Simulation summary

ruthenium bismuth antimonide (RuBiSb) in P21/c; r²SCAN shifted to the HSE06 gap with spin–orbit coupling; static refractive index n(0) 5.01; optical permittivity ε_opt 25.1; RI at 589 nm 5.15; long-wavelength birefringence 1.117; double refraction for 589 nm light 0.834; direct absorption onset at α = 1 μm⁻¹ 0.76 eV
cesium lead zinc telluride (Cs2PbZn2Te4) in C2/m; r²SCAN+rVV10 shifted to the HSE06 gap; static refractive index n(0) 2.68; optical permittivity ε_opt 7.18; RI at 589 nm 3.04; long-wavelength birefringence 0.159; double refraction for 589 nm light 0.360; direct absorption onset at α = 1 μm⁻¹ 2.18 eV